Simulation summary

1. VCr$_2$C$_2$ (Cmcm, #63): r2SCAN bare plasma frequency ω$_{pl}$ 2.61 eV, v$_F$,rms 2.04 ×10⁵ m/s, interconnect figure of merit ρλ 15.8 ×10⁻¹⁶ Ω m², minimum plasma frequency 2.16 eV, maximum Drude plasma frequency 3.23 eV, resistivity–mean free path product along the best axis 11.1 ×10⁻¹⁶ Ω m²
2. Y$_4$As$_2$TeSe (P2/m, #10): r2SCAN+rVV10 ⟨q$_{Bader}$⟩(Y) 1.75 e, ⟨q$_{Bader}$⟩(As) -2.00 e, ⟨q$_{Bader}$⟩(Te) -1.46 e, ⟨q$_{Bader}$⟩(Se) -1.52 e
3. In$_8$V$_7$O$_{28}$(PO$_4$) (Cmm2, #35): r2SCANh mass density 4.74 g cm⁻³, decomposition energy (negative if stable) 4 meV/atom
4. V$_2$RuB$_2$ (Cmmm, #65): r2SCAN mean atoms-in-molecules (AIM) basin volume for V 8.3 Å^3, mean atoms-in-molecules (AIM) basin volume for Ru 16.6 Å^3, mean atoms-in-molecules (AIM) basin volume for B 8.1 Å^3
5. K$_3$Ge(OH)S$_3$·H$_2$O (P$\bar{1}$, #2), missing H atom (VH), site 2i at 0.36 0.08 0.38: r2SCAN with HSE06 band edges lattice relaxation energy for electron capture by the 0 charge state 0.87 eV, mean phonon energy E$_{ph}$ for capture of an electron by the 0 charge state 43 meV, lower bound on the HR factor for electron capture at charge 0 20.2, classical energy barrier to non-radiative electron capture by the defect in charge state 0 1.70 eV, free-to-bound emission peak (radiative electron capture, initial q = 0) 2.44 eV
6. C$_{11}$H$_{12}$F$_3$NO$_2$ (P2$_1$, #4): r2SCAN+rVV10 shifted to the HSE06 gap direct absorption edge (α = 1 μm⁻¹) 5.40 eV, calculated absorption onset relative to the band gap 0.22 eV, direct absorption edge (α = 10 μm⁻¹) 5.43 eV, direct absorption coefficient at 589 nm 0.00 per μm, theoretical maximum power conversion efficiency of a 0.5 μm thick solar cell from direct absorption 0.0 %
7. RbVO3 (Pbcm), at 300 K: r2SCAN thermal-conductivity-weighted median phonon group velocity 2.3 km s⁻¹
8. BaBON (P2$_1$/c, #14): r2SCAN electron effective mass along b 0.67 m0, electron mass parallel to the a-axis 0.72 m0, effective mass of electrons along the ab-plane normal 1.8 m0
9. RbPdCuF5 (Imma), neutral Pd-on-Cu antisite, 32-atom cell: LDA near-Fermi-level density of states (DOS, window half-width ≈ 0.4 eV) 0.594 states/eV per atom, total spin magnetic moment of the cell 0.002 Bohr magnetons, maximum site-projected spin moment 0.001 Bohr magnetons
10. K$_5$AgSb$_2$ (R$\bar{3}$m, #166): r2SCAN+rVV10 atomic volume 36.4 Å³ per atom
11. Ba$_2$N$_2$Br (C2/c, #15), -1.6% uniaxial strain along [100]: PBEsol min. optical phonon freq. at Γ (imag. as negative) 63.72 1/cm
12. TaAgCu$_4$ (F$\bar{4}$3m, #216): HISS min. optical phonon freq. at Γ (imag. as negative) 92.64 1/cm
13. Ni$_2$RhCu (Pmmm, #47): HSE06 calculated energy band gap 0.00 eV
14. AlZrBr7 (Pc): HSE06 calculated E$_g$^dir 4.22 eV, calculated band gap with SOC 4.13 eV
15. RbPuSiS$_4$ (P$\bar{1}$, #2): r2SCAN+rVV10 ⟨q$_{Bader}$⟩(Rb) 0.84 e, ⟨q$_{Bader}$⟩(Pu) 1.87 e, ⟨q$_{Bader}$⟩(Si) 2.70 e, ⟨q$_{Bader}$⟩(S) -1.35 e
16. Y4GeSiS2 (I-4m2): r2SCAN shear modulus 54.9 GPa, E-modulus 134 GPa, Poisson's coefficient ν 0.22, mass density 4.62 g cm⁻³, B 78.7 GPa, A^U 0.56
17. MgCdTe$_2$ (P$\bar{4}$m2, #115): r2SCAN+rVV10 shifted to the HSE06 gap calculated absorption onset relative to the band gap 0.04 eV, direct absorption edge (α = 10 μm⁻¹) 3.33 eV, direct absorption coefficient at 589 nm 0.00 per μm, theoretical maximum power conversion efficiency of a 0.5 μm thick solar cell from direct absorption 13.9 %
18. GeP$_2$ (Pa$\bar{3}$, #205): r2SCAN (remark: without LO-TO splitting) highest Γ-point phonon frequency 490 1/cm
19. C$_2$H$_6$AlBr$_3$Te (Pbcm, #57): r2SCAN+rVV10 electric field gradient V$_{zz}$ at Te -50.9 ×10²¹ V/m², Te-site field-gradient asymmetry parameter 0.60
20. C$_{18}$H$_{21}$N (P$\bar{1}$, #2): r2SCAN+rVV10 energy above the convex hull 136 meV/atom, energy of cohesion 4.86 eV/atom, mass density 1.27 g cm⁻³
21. Zr$_2$Rh$_3$Au (P$\bar{3}$m1, #164): r2SCAN calculated band gap with SOC 0.00 eV
22. YRhCu (Cmcm): r2SCAN atomic volume 17.8 Å³ per atom
23. Fe2CuCo2NiGa2 (P-4m2): PBEsol atomic volume 11.4 Å³ per atom
24. Sr$_2$MnZrS$_5$ (Cmc2$_1$, #36), at 300 K: r2SCAN κ$_L$ ∥ a (within one 100 nm grain) 2.1 W m-1 K-1, phonon thermal conductivity in the b direction inside one 100 nm grain 0.76 W m-1 K-1, grain-interior phonon thermal conductivity parallel to c at 100 nm grain size 0.65 W m-1 K-1